First-principles data

We ran r²SCAN+rVV10 on MgPd(110) deposited on ScB$_{12}$(110) and found that its interfacial work of separation is 2.84 J/m2, its minimum interfacial distance is 2.17 Å and its work function difference (MgPd minus ScB$_{12}$) is -0.95 eV.
When InSe(0001) [P6$_{3}$/mmc] deposited on tetragonal ZrO$_{2}$(101) is calculated with r²SCAN+rVV10, the interfacial work of separation is 0.29 J/m2, the minimum interfacial distance is 3.15 Å and the interfacial dipole energy is 0.00 eV.
We ran r²SCAN+rVV10 on AlInP$_{2}$(112) [zincblende (110)] deposited on InGaAs$_{2}$(100) [zincblende (110)], coincidence cell 4 and found that its interfacial work of separation is 1.69 J/m2, its minimum distance across the interface is 2.39 Å and its dipole at the interface is -0.07 eV.
When the Re(0001)/HfC(001) interface is calculated with r²SCAN+rVV10, the interfacial work of separation is 3.67 J/m2, the adhesion energy W$_{ad}$ (capped at twice the metal's surface energy) is 3.67 J/m2, the equilibrium contact angle is 82 degrees and the equilibrium interface separation d$_{eq}$ is 2.28 Å.
When hexagonal BN(0001) deposited on YCuS$_{2}$(100) is calculated with r²SCAN+rVV10, the interfacial work of separation is 0.25 J/m2, the minimum interfacial distance is 3.40 Å and the interfacial dipole energy is -0.14 eV.
When Ti$_{4}$O$_{5}$(101) deposited on K$_{2}$Se$_{3}$(110) is calculated with r²SCAN+rVV10 (remark: this method failed a lab check: work of separation), the interfacial work of separation is 3.05 J/m2.
We ran r²SCAN+rVV10 on LaScO$_{3}$(100) deposited on orthorhombic BaTiO$_{3}$(010) and found that its interfacial work of separation is 2.75 J/m2, its minimum interfacial distance is 2.02 Å and its interfacial dipole energy is -0.04 eV.
When NiAl(111) deposited on Mn$_{2}$Au(110) is calculated with r²SCAN+rVV10, the interfacial work of separation is 2.93 J/m2, the minimum interfacial distance is 2.28 Å and the work function difference (NiAl minus Mn$_{2}$Au) is -0.24 eV.
When LiF(100) deposited on Cs$_{2}$S$_{3}$(010) is calculated with r²SCAN+rVV10, the interfacial work of separation is 0.276 J/m2, the minimum interfacial distance is 2.74 Å and the interfacial dipole energy is 1.09 eV.
When Sn(100) deposited on RhSi(110), coincidence cell 4 is calculated with r²SCAN+rVV10, the interfacial work of separation is 1.50 J/m2, the minimum interfacial distance is 2.67 Å and the work function difference (Sn minus RhSi) is -1.11 eV.
We ran r²SCAN+rVV10 on the CuZn(110)/RuSi(110) interface and found that its interfacial work of separation is 2.98 J/m2, its adhesion energy W$_{ad}$ (capped at twice the metal's surface energy) is 2.98 J/m2, its equilibrium contact angle is 32 degrees and its equilibrium interface separation d$_{eq}$ is 2.11 Å.
We ran r²SCAN+rVV10 on Hf(0001) deposited on TmTl(110), coincidence cell 4 and found that its interfacial work of separation is 2.75 J/m2, its minimum interfacial distance is 2.92 Å and its work function difference (Hf minus TmTl) is 0.885 eV.
When Ag$_{3}$PS$_{4}$(100) deposited on SrSi$_{6}$N$_{8}$(100) is calculated with r²SCAN+rVV10, the interfacial work of separation is 0.91 J/m2, the minimum interfacial distance is 2.11 Å and the interfacial dipole energy is -0.52 eV.
We ran r²SCAN+rVV10 on Ni$_{2}$Si(001) deposited on GaF$_{3}$(10$\bar{1}$4) (remark: this method failed a lab check: work of separation) and found that its interfacial work of separation is 1.23 J/m2.
We ran r²SCAN+rVV10 on Cr(110) on ZrO2(110) (polar orthorhombic hafnia structure) (remark: this method failed a lab check: a work of adhesion's change between two substrates) and found that its interfacial work of separation is 2.23 J/m2, its adhesion energy W$_{ad}$ (capped at twice the metal's surface energy) is 2.23 J/m2 and its equilibrium contact angle is 107 degrees.
We ran r²SCAN+rVV10 on YNbO$_{4}$(010) deposited on Si(110), coincidence cell 2 and found that its interfacial work of separation is 1.13 J/m2, its minimum interfacial distance is 1.72 Å and its interfacial dipole energy is -1.18 eV.
We ran r²SCAN+rVV10 on PdCoO$_{2}$(01$\bar{1}$2) deposited on As$_{2}$Se$_{3}$(010) (remark: this method failed a lab check: work of separation) and found that its interfacial work of separation is 0.69 J/m2.
We ran r²SCAN+rVV10 on Pm-3n V3Sb(100) on P42/nmc ZrO2(001) (remark: this method failed a lab check: work of separation) and found that its interfacial work of separation is 2.22 J/m2.
When MgGeP$_{2}$(110) deposited on CdTe(100) is calculated with r²SCAN+rVV10, the interfacial work of separation is 0.46 J/m2, the minimum interfacial distance is 2.52 Å and the interfacial dipole energy is 0.15 eV.
When YNi$_{2}$(100) deposited on Nb$_{3}$B$_{4}$(001) is calculated with r²SCAN+rVV10, the interfacial work of separation is 3.96 J/m2, the minimum interfacial distance is 2.10 Å and the work function difference (YNi$_{2}$ minus Nb$_{3}$B$_{4}$) is -0.62 eV.
When La$_{2}$Si$_{2}$O$_{7}$(011) deposited on CaNb$_{2}$O$_{6}$(110) is calculated with r²SCAN+rVV10, the interfacial work of separation is 1.25 J/m2, the minimum interfacial distance is 1.99 Å and the interfacial dipole energy is -2.01 eV.
When Cmcm CsCuO(110) on P-3m1 Ba5Nb4O15(0001) is calculated with r²SCAN+rVV10, the interfacial work of separation is 0.628 J/m2, the minimum interfacial distance is 2.70 Å and the interfacial dipole energy is -1.39 eV.
We ran r²SCAN+rVV10 on Cmcm Y3Ge4(001) on P4/mmm MnPt(110) and found that its interfacial work of separation is 3.11 J/m2, its minimum interfacial distance is 2.55 Å and its work function difference (Y$_{3}$Ge$_{4}$ minus MnPt) is -0.42 eV.
When P6/mmm LaGa2(10-12) on P21/c NdSe2(100) is calculated with r²SCAN+rVV10 (remark: this method failed a lab check: work of separation), the interfacial work of separation is 1.22 J/m2.
When Fm-3m Co2MnSi(110) on Pm-3m PaIr3(110) is calculated with r²SCAN+rVV10, the interfacial work of separation is 4.99 J/m2, the minimum interfacial distance is 2.45 Å and the work function difference (Co$_{2}$MnSi minus PaIr$_{3}$) is 0.22 eV.
When I4/mmm In(110) on Fmmm Cs2P3(111) is calculated with r²SCAN+rVV10 (remark: this method failed a lab check: work of separation), the interfacial work of separation is 0.391 J/m2.
We ran r²SCAN+rVV10 on W(110) on MgF2(100) (rutile structure) (remark: this method failed a lab check: a work of adhesion's change between two substrates) and found that its interfacial work of separation is 0.660 J/m2, its adhesion energy W$_{ad}$ (capped at twice the metal's surface energy) is 0.656 J/m2 and its equilibrium contact angle is 146 degrees.
When SiO$_{2}$(001) [P4$_{1}$2$_{1}$2] deposited on Ge(111), coincidence cell 2 is calculated with r²SCAN+rVV10, the interfacial work of separation is 1.54 J/m2, the minimum interfacial distance is 1.77 Å and the interfacial dipole energy is 4.06 eV.
We ran r²SCAN+rVV10 on Os(0001) on NbN(001) (rock salt structure) and found that its interfacial work of separation is 3.54 J/m2, its adhesion energy W$_{ad}$ (capped at twice the metal's surface energy) is 3.54 J/m2, its equilibrium contact angle is 91.6 degrees and its equilibrium interface separation d$_{eq}$ is 2.27 Å.
When RhTe(10$\bar{1}$0) deposited on TiPtGe(110) is calculated with r²SCAN+rVV10 (remark: this method failed a lab check: work of separation), the interfacial work of separation is 2.31 J/m2.
We ran r²SCAN+rVV10 on KCl(100) deposited on hexagonal CdSe(10$\bar{1}$0) and found that its interfacial work of separation is 0.25 J/m2, its minimum interfacial distance is 2.68 Å and its interfacial dipole energy is -1.23 eV.
We ran r²SCAN+rVV10 on Fm-3m Au(111) on I4/mcm CuAl2(101), fit 4 and found that its interfacial work of separation is 2.70 J/m2, its minimum interfacial distance is 2.45 Å and its work function difference (Au minus CuAl$_{2}$) is 0.483 eV.